Simulation summary

1. NbVMo (P3m1): rev-vdW-DF2 unit-cell volume (3 atoms) 47.00 Å³
2. Rh2CoAgAl4 (R-3m): PET-OMat-S (machine-learned potential) cell volume V (hexagonal axes, 24 atoms) 331.2 Å³